Simulation summary

* Ta4Pt (No. 69): PET-OMAD-S (machine-learned potential) atomic volume 17 Å^3/atom
* LiK2BiBr6 (No. 146): HISS frequency of the lowest Γ-point optical mode (negative values denote imaginary frequencies) 28.84 cm-1